Simulation summary

r2SCAN+rVV10 run on AlICl6 [#4] finished: volume of the conventional unit cell (16 atoms) = 454.1 Å³